DFT results

compound & space group & theory & average distance between S and its 6 nearest neighbours [angstrom] & average distance between Te and its 6 nearest neighbours [angstrom] \\
\hline
Sr6TeS4Se & C2/m & DFT-HSE06 & 3.066 & 3.215 \\